DFT results

Compound & Space group & Theory & Result \\
\hline
ThMgNa$_2$O$_4$ & P2/m & r²SCAN & total spin moment 0.00 μB per formula unit \\
AlPt$_4$ & P4/m & PBEsol & magnetic moment 0.00 μB per formula unit \\
SnTi$_3$O$_8$ & Cmmm & r2SCAN+U & total magnetic moment 0.00 μB/formula unit \\
CuKTe & P6$_3$/mmc & optB86b-vdW & net magnetic moment 0.00 μB/formula unit \\